Computed values

Q: What does DFT-r2SCAN give for AcScPd2Ga2 (P-3m1)?
A: The density of states at the Fermi level is 0.69 per eV per atom.

Q: What does DFT-r2SCAN give for La2Pd8As (Amm2)?
A: The density of states at the Fermi level is 0.41 per eV per atom.

Q: What does DFT-r2SCAN give for Ca3NiZn3 (C2/m)?
A: The density of states at the Fermi level is 0.60 per eV per atom.

Q: What does DFT-r2SCAN give for Mn3Pt4Au (Pmmm)?
A: The density of states at the Fermi level is 0.23 per eV per atom.

Task: estimate the DFT-r2SCAN result for LaMgPt2Al (I-4m2).
Answer: density of states at the Fermi level 0.53 per eV per atom

Task: estimate the DFT-r2SCAN result for CaAg2Sn2 (I4/mmm).
Answer: density of states at the Fermi level 0.34 per eV per atom

Q: What does DFT-r2SCAN give for PtAg2Zn3 (Cmmm)?
A: The density of states at the Fermi level is 0.29 per eV per atom.

Q: What does DFT-r2SCAN give for CoAu3Zn4 (P4/mmm)?
A: The density of states at the Fermi level is 0.26 per eV per atom.